Calculated properties

| Compound | Space group | Functional | Result |
|---|---|---|---|
| calcium zinc nitride (Ca2ZnN2) | I4/mmm, no. 139 | PBE+D3(BJ) | volume of the unit cell (10 atoms) 157.6 Å³ |
| ordered SrZr0.5Ti0.5O3 | I4/m, no. 87 | PBE+U | conventional cell volume 263.9 Å³; number of atoms in the cell 20 |
| zinc nickel nitride (ZnNiN) | P4/mmm, no. 123 | MACE-MPA-0 (machine-learned potential) | cell volume 34.27 Å³; number of atoms in the cell 3 |
| cesium scandium cobalt bromide (Cs2ScCoBr6) | P-3m1, no. 164 | r2SCAN | unit cell volume (10 atoms) 319.9 Å³ |